Formula; Space group; System; Functional; Remark; Result
La2S3; Pnma, No. 62; oxygen incorporated on the sulfur sublattice, 4c lattice site at (0.01, 0.25, 0.39) in reduced coordinates; HSE06; -; "transition level above valence band (+1/0) 0.18 eV; transition level below conduction band (+1/0) 1.55 eV"
Al3GaN4; Pm, No. 6; aluminum self-interstitial; HSE06; -; "transition level above valence band (0/-1) 4.56 eV; transition level below conduction band (0/-1) 0.37 eV"
beta-N4Si3; -; magnesium incorporated on the silicon sublattice neighboring oxygen in an interstitial position; PBE0; "Mg_Si–O_i(0) can rearrange into a lower defect; Mg_Si–O_i can rearrange into a lower defect"; transition level above valence band (0/-1) 1.24 eV
As4SiSnZn2; I-4, No. 82; zinc vacancy, 2a (0, 0, 0); HSE06; further charges may be stable; "transition level above valence band (+2/-2) 0.26 eV; transition level below conduction band (+2/-2) 1.10 eV"